* I2O5 [Pbcn]: r2SCAN+D4 computed bandgap energy 3.0 eV
* ScMg [R-3m]: PET-OMAD-S (machine-learned potential) bulk elastic modulus 47 GPa
* PdBa3O [Pnma], compare: mixture: PBEsol against the same mixture PBEsol decomposition energy ΔE_decomp (compound minus competing-phase mixture) 34 meV per atom
* EuCO2Cl [C2/m]: r2SCAN+U, with Eu²⁺ and U = 5 eV r2SCAN+U energy of the lowest unoccupied 4f state 12.7 eV, highest filled 4f level in r2SCAN+U 2.2 eV
* AuKBr2 [I4/mcm]: r2SCAN+rVV10 ρ_calc 5.34 g cm⁻³, energy above the convex hull of competing phases 62 meV per atom, cohesive energy E_c 2.94 eV per atom
* OsTc2C [P-6m2]: PBEsol with the coupling to phonons γ 6.17 mJ/(mol K²)
* PdCs2Br4(201) surface [P4_2/mnm]: r2SCAN+rVV10 surface formation energy 0.2 J/m²
* Cu3AsS4 [Pmn2_1]: r²SCAN ρ_calc 4.52 g cm⁻³, energy above the convex hull of competing phases 24 meV per atom, cohesive energy E_c 3.58 eV per atom [measured: density 4.45 g/cm³ (enargite, natural mineral)]